DFT results

| compound | space group | method | reflectivity at 450 nm [%] | reflectivity at 550 nm [%] | reflectivity at 633 nm [%] | reflectivity at 650 nm [%] |
|---|---|---|---|---|---|---|
| La3Cu2Zn7 intermetallic | R-3m | r²SCAN | 62 | 65 | 63 | 63 |
| yttrium scandium selenide (YSc5Se6) | C2/m | r²SCAN | 7 | 41 | 64 | 67 |
| aluminum telluride (Al3Te4) | R-3m | r2SCAN+rVV10 | 39 | 35 | 28 | 28 |
| Hf2Ir intermetallic | Fd-3m | r²SCAN | 50 | 48 | 55 | 56 |
| Hf2PdPt3 intermetallic | P4mm | r²SCAN | 39 | 38 | 42 | 43 |
| NbCo4Zn intermetallic | F-43m | r²SCAN | 57 | 56 | 60 | 61 |
| Sr2MgIn4Ga3 intermetallic | P-4m2 | r²SCAN | 61 | 61 | 62 | 62 |
| Sr2CaCu2 intermetallic | P4/mbm | r²SCAN | 54 | 58 | 66 | 69 |
| ScMg2Rh2 intermetallic | Cmmm | r²SCAN | 42 | 54 | 63 | 65 |
| Sc2HfTaC4 | P2/m | r²SCAN | 40 | 42 | 46 | 47 |
| Rh3Zn3Ga intermetallic | Cmmm | r²SCAN | 49 | 53 | 55 | 54 |
| strontium silver indium antimonide (Sr2Ag3InSb4) | P-4m2 | r2SCAN+rVV10 | 48 | 47 | 41 | 40 |
| Fe2IrPt | P4/mmm | r²SCAN | 68 | 67 | 63 | 64 |
| LaZn2AlSi | Imm2 | r²SCAN | 56 | 52 | 54 | 54 |
| LaCu6In6 intermetallic | Immm | r²SCAN | 58 | 68 | 67 | 66 |
| ruthenium iridium silicide (RuIrSi2) | Cm | r²SCAN | 48 | 42 | 42 | 43 |
| calcium rhodium silicide (Ca3RhSi3) | Cmcm | r²SCAN | 43 | 51 | 47 | 47 |
| ScRh4CuGa2 intermetallic | P4/mmm | r²SCAN | 52 | 52 | 49 | 49 |
| SrCaPt2Sn4 intermetallic | Amm2 | r²SCAN | 50 | 49 | 47 | 47 |
| MnCoZn intermetallic | P3m1 | r²SCAN | 51 | 51 | 53 | 53 |
| magnesium nickel palladium germanide (Mg2NiPdGe2) | Ibam | r²SCAN | 35 | 50 | 51 | 51 |
| YScZn2Sn2 intermetallic | P63/mmc | r²SCAN | 52 | 53 | 55 | 57 |
| Heusler MnPbRh2 | - | r²SCAN | 42 | 46 | 49 | 49 |
| YPd5Au2 intermetallic | Pbam | r²SCAN | 50 | 54 | 59 | 60 |
| LaYCu3 | Cmcm | r²SCAN | 43 | 60 | 71 | 72 |
| MgNiSn3 | C2/m | r²SCAN | 60 | 64 | 69 | 69 |
| NbW4 intermetallic | C2/m | r²SCAN | 53 | 54 | 58 | 59 |
| AsCTa2 | P63/mmc | r²SCAN | 46 | 53 | 54 | 54 |
| B2Cr5P | I4/mcm | r²SCAN | 51 | 55 | 56 | 57 |
| BaScPt2Al intermetallic | I-4m2 | r²SCAN | 35 | 49 | 55 | 54 |
| scandium magnesium nitride (Sc3MgN) | Pm-3m | r²SCAN | 37 | 43 | 45 | 44 |
| CaIn3Ga | C2/m | r²SCAN | 73 | 73 | 74 | 74 |